ordered Sr0.5Ba0.5TiN2 (P4mm, tetragonal) by DSH -> calculated smallest direct gap 2.268 eV
YSi2NbO8 (I-4m2, tetragonal) by TM -> calculated smallest direct gap 2.810 eV
Hg3SbI3 (Pm) by DSH -> calculated smallest direct gap 1.219 eV
ordered In0.25Al0.75P (Amm2, orthorhombic), using the InAl3As4 cell parameters by hybrid DFT (HSE06) -> calculated smallest direct gap 2.312 eV
LiK2AgO2 (I4/mmm, tetragonal) by PBEsol+D3 -> calculated smallest direct gap 1.821 eV
ordered In0.5Al0.5N (R3m, rhombohedral), (10-10) plane strained biaxially by -0.8% by hybrid DFT (HSE06) -> calculated smallest direct gap 1.980 eV [expt.: In0.5Al0.5N (alloy, wurtzite, P63mc): optical gap 2.56 eV (film, sputtered on sapphire, degenerate n-type 10^20-10^21 cm-3, Burstein-Moss shifted)]
ordered Mg0.2Cd0.8O (I-4, tetragonal), (100) face, 15.7 Å thick by hybrid DFT (HSE06) -> calculated smallest direct gap 0.870 eV
Na6B2AsP3 (R3, rhombohedral) by hybrid DFT (HSE06) -> calculated smallest direct gap 2.673 eV
diniobium pentoxide (C2/m, monoclinic) by mTASK (remark: doubtful: a label or description may not fit the structure that was computed) -> calculated smallest direct gap 3.822 eV [expt.: Nb2O5 (orthorhombic, Pbam): band gap 3.5 eV]
NaLiTiF6 (P312) by hybrid DFT (HSE06) -> calculated smallest direct gap 6.974 eV
CdI2-type silicon(IV) sulfide, +1.2% shear, axes [11-20] and [0001] by hybrid DFT (HSE06) -> calculated smallest direct gap 2.881 eV
beta-berlinite (aluminium orthophosphate) by evGW@r2SCAN -> calculated smallest direct gap 9.845 eV
ReAlSi (I4mm, tetragonal) by DFT (PBEsol) -> calculated smallest direct gap 0.944 eV
MnAlSn (I4mm, tetragonal) by hybrid DFT (HSE06) -> calculated smallest direct gap 2.020 eV, hole mass (harmonic mean over directions) 1.264 m_e, shear modulus (Hill average) 96.99 GPa, Young's modulus (Hill average) 237.3 GPa, elastic constant C11 253.1 GPa, elastic constant C12 79.79 GPa
C2H8Cl2N4O2Zn (P-1) by rVV10 -> calculated smallest direct gap 4.491 eV
scandium sesquitelluride (R-3c, rhombohedral) by MVS -> calculated smallest direct gap 0.894 eV
ZrSn2PtS8 (P3m1, trigonal), uniaxially strained by +3% along [1-100], zero transverse strain by r2SCAN+rVV10 -> calculated smallest direct gap 1.436 eV
ordered RbNa0.5Li0.5Se (P-4m2, tetragonal) by hybrid DFT (HSE06) -> calculated smallest direct gap 3.279 eV
ScSeF (P63/mmc, hexagonal), using the YSeF cell parameters by DFT (r2SCAN) -> calculated smallest direct gap 1.546 eV
MgZn3SeSTe2 (Cm) by evGW@r2SCAN -> calculated smallest direct gap 2.887 eV
2H-stannic sulfide (P-3m1, trigonal) by LMBJ -> calculated smallest direct gap 2.760 eV [expt.: smallest direct gap 2.88 eV (CdI2 type (C6), direct transition, optical absorption)]
ZnHOF (R3m, rhombohedral), initialized in the R3m phase by DFT (LDA) -> calculated smallest direct gap 2.852 eV
RbBaCl3 (P4/mbm, tetragonal) by BEEF-vdW -> calculated smallest direct gap 4.562 eV
Ag2HgGeS2Te2 (C2, monoclinic), uniaxially strained by -3% along [010] by DFT (r2SCAN) -> calculated smallest direct gap 0.285 eV